Calculated properties

formula & space group & system & method & remark & r2SCAN E$_{act}$ for surface dissociation of N$_{2}$ (gas-phase initial state) [eV] \\
\hline
manganese aluminum silicide Mn$_{2}$Al$_{3}$Si$_{2}$ & Cm & (0 0 1) surface & r2SCAN meta-GGA & on the first side of (001), next to Al & 0.44 \\